Simulation summary

At the r2SCAN meta-GGA level, Nb2IrPd2 (Immm) shows an energy above hull of 39 meV/atom, a cohesive energy of 6.10 eV/atom, a states at Fermi level of 0.81 per eV per atom, an unenhanced Sommerfeld coefficient of 9.60 mJ/(mol K²), a density of 12.49 g/cm³ and a formation energy with spin-orbit coupling of -0.459 eV/atom.